Q: What does r²SCAN+rVV10 give for As₂Te₅ (space group No. 12)?
A: The bulk modulus B is 25 GPa.

Task: estimate the DFT-r2SCAN result for TiAuB (space group No. 63).
Answer: bulk modulus B 199 GPa

Task: estimate the DFT-PBEsol result for BaAuSn (space group P-6m2).
Answer: bulk modulus B 42 GPa

Task: estimate the DFT-r2SCAN result for LuScSi (space group No. 139).
Answer: bulk modulus B 82 GPa